W$_{2}$Ta (P$\bar{3}$m1); r²SCAN; E_above_hull: 34 meV atom⁻¹; cohesive energy (E$_{coh}$): 8.05 eV/atom; electronic DOS g(E$_{F}$): 0.40 per eV per atom; bare Sommerfeld coefficient: 2.85 mJ/(mol K²); density: 18.45 g/cm3; formation energy per atom including spin-orbit coupling: -0.084 eV/atom
PuMn$_{2}$S$_{4}$ (Cmcm); r²SCAN; E_above_hull: 38 meV atom⁻¹; cohesive energy (E$_{coh}$): 4.46 eV/atom; electronic DOS g(E$_{F}$): 0.49 per eV per atom; bare Sommerfeld coefficient: 8.05 mJ/(mol K²); density: 5.89 g/cm3; formation energy per atom including spin-orbit coupling: -1.386 eV/atom
Zn2InGa5 (Immm); r²SCAN; E_above_hull: 83 meV atom⁻¹; cohesive energy (E$_{coh}$): 2.36 eV/atom; electronic DOS g(E$_{F}$): 0.33 per eV per atom; bare Sommerfeld coefficient: 6.32 mJ/(mol K²); density: 6.66 g/cm3
SnTa$_{2}$Hf (P2$_{1}$/m); r²SCAN; E_above_hull: 49 meV atom⁻¹; cohesive energy (E$_{coh}$): 6.57 eV/atom; electronic DOS g(E$_{F}$): 0.57 per eV per atom; bare Sommerfeld coefficient: 5.36 mJ/(mol K²); density: 13.58 g/cm3; formation energy per atom including spin-orbit coupling: -0.189 eV/atom